Simulation summary

r2SCAN meta-GGA gives RbSr(CO3)F (P-6m2) a mean phonon frequency (Rb) of 82 cm-1, a mean phonon frequency (Sr) of 142 cm-1, a mean phonon frequency (C) of 1002 cm-1, a mean phonon frequency (O) of 474 cm-1 and a mean phonon frequency (F) of 192 cm-1.